tetragonal LaCu2InGe (space group P4/nmm, No. 129) | r²SCAN | permittivity at 633 nm (ε1) 1.6 | permittivity at 633 nm (ε2) 16
orthorhombic Mg4NiBi (space group Immm, No. 71) | r²SCAN | permittivity at 633 nm (ε1) -5.1 | permittivity at 633 nm (ε2) 27
hexagonal YbNi2Ge (space group P63/mmc, No. 194) | r²SCAN | permittivity at 633 nm (ε1) -5.6 | permittivity at 633 nm (ε2) 9.2
tetragonal Sr2IrN (space group I-42d, No. 122) | r²SCAN+rVV10 | permittivity at 633 nm (ε1) -1.6 | permittivity at 633 nm (ε2) 7.5